{"compound": "4H-Ag", "space_group": "P6_3/mmc, #194", "method": "r2SCAN", "daylight through a 10 nm film [%]": 55, "width of hyperbolic range [eV]": 0.00, "mean interband ε2 from 800 to 2500 nm": 2.7}
{"compound": "monoclinic Zr5ScN6", "space_group": "C2/m, #12", "method": "r2SCAN", "daylight through a 10 nm film [%]": 74, "width of hyperbolic range [eV]": 0.00, "mean interband ε2 from 800 to 2500 nm": 22}
{"compound": "CaFe2O4-type Ti2NaO4", "method": "r2SCAN+U", "daylight through a 10 nm film [%]": 92, "width of hyperbolic range [eV]": 0.73, "mean interband ε2 from 800 to 2500 nm": 0.86}
{"compound": "monoclinic Ag2RhBa4", "space_group": "C2/m, #12", "method": "r2SCAN", "daylight through a 10 nm film [%]": 35, "width of hyperbolic range [eV]": 0.00, "mean interband ε2 from 800 to 2500 nm": 22}
{"compound": "rhombohedral Sc2SeS", "space_group": "R-3m, #166", "method": "r2SCAN", "daylight through a 10 nm film [%]": 60, "width of hyperbolic range [eV]": 0.59, "mean interband ε2 from 800 to 2500 nm": 17}
{"compound": "rhombohedral Hf3CeN4", "space_group": "R-3m, #166", "method": "r2SCAN", "daylight through a 10 nm film [%]": 46, "width of hyperbolic range [eV]": 0.00, "mean interband ε2 from 800 to 2500 nm": 32}